Calculated properties

compound, space group, system, method, remark, result
BiRu2Sc6, Immm, -, DFT-r2SCAN, -, mean atoms-in-molecules (AIM) basin volume for Sc 14.8 Å3; mean atoms-in-molecules (AIM) basin volume for Ru 32.9 Å3; mean atoms-in-molecules (AIM) basin volume for Bi 41.8 Å3
PuAgCl6, R-3, -, r2SCAN+rVV10, -, effective hole mass parallel to the ab plane 2.7 mₑ; hole effective mass along c 5.5 mₑ
BaSI, C2/m, -, r2SCAN+rVV10 shifted to the HSE06 gap, -, n∞ 2.05; electronic part of the relative permittivity (εel) 4.19; real refractive index (589 nm) 2.11; double refraction at long wavelengths 0.187; birefringence (λ = 589 nm) 0.204; absorption threshold for vertical transitions at α = 1 μm⁻¹ 3.26 eV
calcium ferrite-type Al2MgO4, Pnma, H_i, DD-RSH-CAM, -, (-/+) thermodynamic transition level above the valence band edge 5.94 eV; (-/+) thermodynamic transition level below the conduction band edge 3.13 eV
Ga4Na3KTe6, C2/m, -, r2SCAN+rVV10, -, bulk elastic modulus 25 GPa
Na4OI2, I4/mmm, -, r2SCAN with spin–orbit coupling, -, split-off energy Δso 0.094 eV; valence-band spin splitting 0.00 meV; spin-splitting parameter α of the valence band 0.00 eV Å; spin-orbit-induced spin splitting in the conduction band 0.00 meV; coefficient α of the linear-in-k spin splitting in the conduction band 0.00 eV Å
L12 TiZn3, Pm-3m, "(110) surface, ending in 2 Zn over TiZn", DFT-r2SCAN, -, workfunction 4.15 eV
KNp(SO4)2, P-1, -, r2SCAN shifted to the HSE06 gap, -, absorption threshold for vertical transitions at α = 1 μm⁻¹ 4.15 eV; calculated absorption edge offset above Eg 0.06 eV; absorption threshold for vertical transitions at α = 10 μm⁻¹ 6.29 eV; direct absorption coefficient at 589 nm 0.00 per μm; ideal solar cell efficiency for a 0.5 μm thick absorber with direct absorption only 0.0 %
Rb2MnP2S6, P21/c, at 300 K, r2SCAN+rVV10, -, median free path of the heat carriers 4.7 nm; median speed of heat-carrying phonons 1.8 km/s; median phonon scattering time for heat-carrying modes 3.1 ps
chalcopyrite-type LiPN2, -, -, DFT-r2SCAN, -, largest electro-optic tensor element rij 0.81 pm/V; (n³r)_max 6.53 pm/V; maximum n³r/ε with ε along the applied field 0.81 pm/V
Ba2Sc2Ge2O, I4/mmm, -, r2SCAN+rVV10, -, "optical dielectric constant (real part, 633 nm) 4.9; imaginary part of the dielectric function at 633 nm 10"
InGa7N8, Cm, "Ga 2p core level, reference: gallium, in space group 64", DFT-r2SCAN, -, binding energy relative to the valence band maximum 1115.68 eV; core-electron binding energy shift (ΔCEBE) -0.72 eV; core-level binding energy shift due to initial-state effects -2.16 eV; final-state contribution to the core-level shift 1.44 eV
As2TeSe2, C2/m, "Ge_As, Wyckoff 4i, at 0.3 0 0.86 in direct coordinates", r2SCAN+rVV10 with HSE06 band edges, "The perfect crystal gains by a distortion that a defect or a carrier set off in another calculation, so it is probably unstable at 0 K, and these numbers are for the undistorted form", "relaxation energy E_rel (electron capture, initial charge 0) 0.21 eV; mean phonon energy of the q → q − 1 electron-capture transition with q = 0 19 meV; lower-bound Huang-Rhys factor for capture of an electron by the defect with charge 0 11.4"
Pt2Rh9Co, P4/mmm, -, DFT-r2SCAN, -, "unsigned on-site spin magnetic moment (Co, w/ SOC) 2.29 μ_B; total spin magnetic moment with spin-orbit coupling 3.77 μB per formula unit"
zincblende ZnS, -, shear strain of +4.5% between the [110] and [001] directions, DFT-r2SCAN, -, mean nearest-neighbour (NN) spacing 2.321 Å; minimum first-shell distance around S 2.321 Å; largest S–ligand distance in the first coordination shell 2.349 Å
BiAlZn2O6, R3, -, PBE0, -, calculated energy band gap 3.21 eV